Computed values

A $\mathrm{Vac_{Er}}$ center in double perovskite Cl$_6$Cs$_2$ErNa was studied in r2SCAN+rVV10 with HSE06 band edges (remark: further charges may be stable; 4f levels left out), where its transition level above valence band (+3/+1) equals 0.37 eV, its transition level below conduction band (+3/+1) equals 6.34 eV, its transition level above valence band (-2/-3) equals 3.53 eV and its transition level below conduction band (-2/-3) equals 3.19 eV.

N-type conduction in B$_{12}$H$_{12}$Rb$_2$ in Fm$\bar{3}$ was studied in HSE06+SOC, where its Seebeck coefficient at 900 K (doping 1e+18 per cm³) equals -565 μV/K, its Seebeck coefficient at 900 K (doping 1e+19 per cm³) equals -368 μV/K and its Seebeck coefficient at 900 K (doping 1e+20 per cm³) equals -181 μV/K.